When zinc blende AlP [F-43m, #216] is calculated with LDA, the cell volume V (8 atoms) is 161.3 Å³.